DFT results

YPtGa5 (P4/mmm, tetragonal) by DFT (r2SCAN) => maximum phonon frequency ω_max at the Gamma point (no NAC) 226 cm^-1, lowest optic-mode frequency ω_opt,min 80 cm^-1, Y vibrational wavenumber (in phase with its own images) 153 cm^-1
Ca14CdZnO16 (Pmmm) by r2SCAN+U => maximum phonon frequency ω_max at the Gamma point (no NAC) 501 cm^-1
AgCrF4 (P21/c) by DFT (r2SCAN) => maximum phonon frequency ω_max at the Gamma point (no NAC) 599 cm^-1, IR intensity ratio I_max/ΣI 31 %, integrated molar absorption coefficient of the strongest IR line 572 km/mol per formula unit, volume-normalized sum of all IR mode intensities 24.07 km/mol per Å³, strongest IR peak wavenumber 557 cm^-1